Q: What does r2SCAN, harmonic give for L12 yttrium trialuminide (YAl3)?
A: The ratio of the lowest phonon gap's upper edge to its lower (1 if there is no gap) by r2SCAN is 1.18, the zero-point energy by r2SCAN is 39.9 meV per atom and the vibrational entropy at 298 K by r2SCAN is 106.0 J/(mol K).

Q: What does r2SCAN, harmonic give for Ti9PbSi2C6 (space group P-3m1)?
A: The ratio of the lowest phonon gap's upper edge to its lower (1 if there is no gap) by r2SCAN is 1.28, the zero-point energy by r2SCAN is 69.1 meV per atom and the vibrational entropy at 298 K by r2SCAN is 319 J/(mol K).

Q: What does r2SCAN, harmonic give for cubic InOSc3 (space group #221)?
A: The ratio of the lowest phonon gap's upper edge to its lower (1 if there is no gap) by r2SCAN is 1.23, the zero-point energy by r2SCAN is 41.7 meV per atom and the vibrational entropy at 298 K by r2SCAN is 136.0 J/(mol K).

Task: estimate the r2SCAN, harmonic result for BaTiN2 (space group P4/nmm).
Answer: ratio of the lowest phonon gap's upper edge to its lower (1 if there is no gap) by r2SCAN 1.08, zero-point energy by r2SCAN 60.6 meV per atom and vibrational entropy at 298 K by r2SCAN 90.8 J/(mol K)

Task: estimate the r2SCAN+rVV10, harmonic result for Cs4Te3Se (space group P2/m).
Answer: ratio of the lowest phonon gap's upper edge to its lower (1 if there is no gap) by r2SCAN 1.61, zero-point energy by r2SCAN 13.4 meV per atom and vibrational entropy at 298 K by r2SCAN 437.6 J/(mol K)

Task: estimate the r2SCAN, harmonic result for CaScO(BO3) (space group Pnma).
Answer: ratio of the lowest phonon gap's upper edge to its lower (1 if there is no gap) by r2SCAN 1.02, zero-point energy by r2SCAN 87.2 meV per atom and vibrational entropy at 298 K by r2SCAN 112.7 J/(mol K)

Q: What does r2SCAN, harmonic give for cubic rubidium hexaboride (RbB6) (space group #221)?
A: The ratio of the lowest phonon gap's upper edge to its lower (1 if there is no gap) by r2SCAN is 1.44, the zero-point energy by r2SCAN is 100.7 meV per atom and the vibrational entropy at 298 K by r2SCAN is 81.2 J/(mol K).

Q: What does r2SCAN, harmonic give for ZnIn6Al2SnN10 (space group P1)?
A: The ratio of the lowest phonon gap's upper edge to its lower (1 if there is no gap) by r2SCAN is 1.34, the zero-point energy by r2SCAN is 69.8 meV per atom and the vibrational entropy at 298 K by r2SCAN is 390 J/(mol K).

Task: estimate the r2SCAN+rVV10, harmonic result for tetragonal Ag2CuSbTe4 (space group #121) (element: Te).
Answer: ratio of the lowest phonon gap's upper edge to its lower (1 if there is no gap) by r2SCAN 1, zero-point energy by r2SCAN 19.1 meV per atom, vibrational entropy at 298 K by r2SCAN 380.0 J/(mol K), mean frequency of Te's vibrations by r2SCAN 102 cm⁻¹, mean force constant of Te by r2SCAN 97 N/m and root-mean-square displacement of Te along one axis at 0 K by r2SCAN 0.0448 Å

Q: What does r2SCAN, harmonic give for trigonal AsBCaO5 (space group #144)?
A: The ratio of the lowest phonon gap's upper edge to its lower (1 if there is no gap) by r2SCAN is 1.03, the zero-point energy by r2SCAN is 89.9 meV per atom and the vibrational entropy at 298 K by r2SCAN is 131.2 J/(mol K).

Q: What does r2SCAN, harmonic give for cubic Be3Ni (space group #221) (element: Ni)?
A: The ratio of the lowest phonon gap's upper edge to its lower (1 if there is no gap) by r2SCAN is 1.77, the zero-point energy by r2SCAN is 75.7 meV per atom, the vibrational entropy at 298 K by r2SCAN is 60.4 J/(mol K), the mean frequency of Ni's vibrations by r2SCAN is 180 cm⁻¹, the mean force constant of Ni by r2SCAN is 139 N/m and the root-mean-square displacement of Ni along one axis at 0 K by r2SCAN is 0.043 Å.

Task: estimate the r2SCAN, harmonic result for monoclinic F5Hg2K (space group #14) (element: F).
Answer: ratio of the lowest phonon gap's upper edge to its lower (1 if there is no gap) by r2SCAN 1.03, zero-point energy by r2SCAN 33.6 meV per atom, vibrational entropy at 298 K by r2SCAN 269.6 J/(mol K), mean frequency of F's phonons by r2SCAN 225 cm⁻¹, mean force constant of F by r2SCAN 65 N/m and root-mean-square displacement of F along one axis at 0 K by r2SCAN 0.0702 Å